First-principles data

Task: estimate the r2SCAN result for Co2TiMg (P4/mmm).
Answer: mean imaginary dielectric constant ε₂ due to interband transitions at wavelengths of 800 to 2500 nm 21

Task: estimate the G0W0+BSE result for C7H10O5 (P1).
Answer: binding energy E_bind of the lowest momentum-direct exciton 4.001 eV, first bright exciton energy EX 6.632 eV and BSE refractive index at 589 nm 1.553

Q: What does r2SCAN give for Ga4AuY (Cmcm)?
A: The ε″ (interband, 3 eV) is 18 and the ε″ (interband, 5 eV) is 5.9.

Task: estimate the r2SCAN result for Ir2Pr2O7 (Fd-3m).
Answer: PDOS(EF) of praseodymium 5d orbitals per eV per atom of Pr 0.048, PDOS(EF) of iridium 5d orbitals per eV per atom of Ir 1.20 and PDOS(EF) of oxygen 2p orbitals per eV per atom of O 0.19

Task: estimate the PBEsol result for ZrPd2Cu (I4/mmm) (on the lattice of ZrPd2Au).
Answer: intrinsic resistivity at 300 K 13.3 micro-ohm cm

Q: What does r2SCAN+U give for TiRhMnO6 (P-31c)?
A: The bulk elastic modulus is 218 GPa.

Task: estimate the r2SCAN result for NiSc2P (P2_1/m).
Answer: G-modulus 68.6 GPa, Young modulus 171 GPa, Poisson's ratio 0.25, density ρ 4.44 g/cm3, hydrostatic bulk modulus 112 GPa and elastic anisotropy index Aᵁ 0.11

Task: estimate the r2SCAN+rVV10 result for a Fm-3m Au(100)/Pnma TlF3(010) stack (remark: this method failed a lab check: work of separation).
Answer: work of separation 0.860 J m⁻²

Task: estimate the r2SCAN+rVV10 result for PbSb2Te4 (R-3m).
Answer: V/N 33.2 Å3/atom

Task: estimate the PBEsol result for Al2ZnHf (P4/mmm).
Answer: net magnetic moment μ 0.00 Bohr magnetons per atom

Task: estimate the r2SCAN+U result for V4MnCoO12 (P1).
Answer: elastic stiffness C11 111 GPa, elastic stiffness C12 41.1 GPa, elastic stiffness C13 40.4 GPa, elastic stiffness C22 103 GPa, elastic stiffness C23 27.7 GPa and elastic stiffness C33 102 GPa

Task: estimate the r2SCAN result for PaCrPbO6 (P312).
Answer: occupation n_6s per Pb atom 1.0, band center ε_6s − E_VBM of occupied Pb states -7.99 eV, occupation n_6p per Pb atom 0.9, band center ε_6p − E_VBM of occupied Pb states -4.76 eV, occupation n_3d per Cr atom 4.1 and band center ε_3d − E_VBM of occupied Cr states -2.03 eV

Task: estimate the HSE06 result for AgRb5O2Te (P4/mmm).
Answer: computed direct band gap 2.419 eV

Q: What does r2SCAN give for IrCo2Nb (P4/mmm)?
A: The Nb-site Vzz is 2.62 ×10²¹ V/m², the EFG asymmetry (Nb) is 0.00, the Nb quadrupolar coupling constant CQ (absolute value) is 20.3 MHz, the maximum niobium nuclear quadrupole resonance (NQR) frequency is 3.38 MHz and the Co-site Vzz is -2.17 ×10²¹ V/m².

Q: What does r2SCAN+U give for BaNiCr2O8 (R-3)?
A: The average Bader volume of Ba is 23.7 Å3, the average Bader volume of Ni is 8.6 Å3, the average Bader volume of Cr is 7.0 Å3 and the average Bader volume of O is 14.0 Å3.

Q: What does r2SCAN give for the (110) surface of Zn2Be3Te5 (Cmc21)?
A: The surface energy γ is 0.30 J m⁻².

Q: What does r2SCAN+rVV10 give for amorphous In53Ge28Ga19 oxide (remark: a learned potential made the glass; this method failed its lab check; its conductivities tend to be low)?
A: The Allen-Feldman thermal conductivity at 100 K is 0.417 W/mK, the Allen-Feldman thermal conductivity at 150 K is 0.541 W/mK, the Allen-Feldman thermal conductivity at 200 K is 0.622 W/mK, the Allen-Feldman thermal conductivity at 250 K is 0.679 W/mK, the Allen-Feldman thermal conductivity at 400 K is 0.766 W/mK and the Allen-Feldman thermal conductivity at 500 K is 0.793 W/mK.

Task: estimate the HSE06 result for SrGe4O9(10-10) surface (P321) (terminated by GeO (out of GeO2), with O (out of GeO2) and O beneath, from the bulk band edges).
Answer: CBM depth below vacuum 3.94 eV

Task: estimate the r2SCAN+rVV10 result for SnTlCsSe2 (C2/m).
Answer: energy above the convex hull 51 meV atom⁻¹, cohesive energy 3.16 eV/atom, density ρ 5.66 g/cm3 and ΔHf (incl. SOC) -0.733 eV/atom

Q: What does r2SCAN + SOC give for Cd3PtO8B2 (C2/m)?
A: The hole-band spin splitting is 0.00 meV, the valence-band linear Rashba/Dresselhaus spin-splitting coefficient is 0.00 eV Å, the conduction band spin-splitting energy is 0.00 meV and the CB spin-splitting coefficient α is 0.00 eV Å.

Task: estimate the r2SCAN + SOC result for electrons in Cu2CdGeTe4 (I-42m) (remark: The undoped crystal's own electrons and holes change the coefficient by 10 μV/K or more up to 10¹⁹ per cm³ at 300 K, up to 10¹⁹ at 600 K and up to 10²⁰ at 900 K, and the second set's often at heavier doping and lower temperature too. Those values hang on the gap, and on giving electrons and holes the same relaxation time. r2SCAN usually makes a gap too narrow. HSE06 gives these bands a gap of 0.48 eV).
Answer: peak thermoelectric power factor per relaxation time at 300 K 3.6 ×10¹⁰ W/(m K² s), peak thermoelectric power factor per relaxation time at 600 K 9.8 ×10¹⁰ W/(m K² s) and peak thermoelectric power factor per relaxation time at 900 K 15 ×10¹⁰ W/(m K² s)

Task: estimate the HSE06 result for C2H6ClN5O4 (P-1).
Answer: computed Eg 5.69 eV

Q: What does r2SCAN+U give for VNi4Mg13O18 (C2/m)?
A: The bulk elastic modulus is 177 GPa.

Task: estimate the r2SCAN+U result for Na12Co4SiO28C4P3 (P1).
Answer: G-modulus 22 GPa and Young modulus 60 GPa

Task: estimate the r2SCAN+rVV10 result for the (11-21) surface of Cr2Mn (P-3m1).
Answer: WF 3.90 eV

Task: estimate the r2SCAN+rVV10 result for SnBi3Ag3Se8 (R-3m).
Answer: G-modulus 22.5 GPa, Young modulus 59.6 GPa, Poisson's ratio 0.32, density ρ 7.38 g/cm3, hydrostatic bulk modulus 56.2 GPa and elastic anisotropy index Aᵁ 0.35

Task: estimate the r2SCAN with HSE06 band edges result for substitutional germanium on the aluminum site in hexagonal tungsten bronze-type aluminum trifluoride (Wyckoff position 8d at (0.25, 0.25, 0)).
Answer: unpaired-electron count n_unp at a net charge of +1 0.00, unpaired-electron count n_unp at a net charge of 0 1 and unpaired-electron count n_unp at a net charge of -1 0.00

Task: estimate the PBEsol result for TaTi3C2As2 (P3m1).
Answer: second-order elastic constant C44 175.8 GPa, Poisson's ratio νH in the Hill approximation 0.290, aggregate compressional wave velocity VP 6.393 km/s, transverse sound velocity vt of the polycrystalline aggregate 3.475 km/s and Debye temperature from elastic constants 488.8 K

Task: estimate the PBEsol result for Ga8As7Sb (P-4m2).
Answer: wavenumber of the lowest-lying optical phonon at the Brillouin zone centre (negative if imaginary) 61.42 cm⁻¹, directionally averaged lattice thermal conductivity κL at 300 K 22.61 W/mK, lattice thermal conductivity perpendicular to the c axis at 300 K 22.50 W/mK, κph ∥ c at 300 K 22.84 W/mK and κl,avg (300 K, no isotope scattering) 22.93 W/mK

Task: estimate the PBEsol result for Zr2Si (dizirconium silicide) (I4/mcm) (biaxially strained by +0.8% in the (001) plane) (remark: without LO-TO splitting).
Answer: maximum zone-center phonon frequency (no LO-TO splitting) 333 cm⁻¹

Q: What does r2SCAN + SOC give for C13H9N3O5 (P21)?
A: The hole-band spin splitting is 0.00 meV and the conduction band spin-splitting energy is 0.00 meV.

Q: What does r2SCAN give for Mo14NbSc (Cmmm)?
A: The Drude plasma frequency is 5.89 eV, the rms Fermi velocity ⟨v_F²⟩^(1/2) is 6.64 ×10⁵ m/s, the figure of merit ρ0λ is 10.4 ×10⁻¹⁶ Ω m², the lowest Drude plasma frequency is 5.64 eV, the maximum plasma frequency is 6.19 eV and the resistivity × MFP along the best axis is 9.53 ×10⁻¹⁶ Ω m².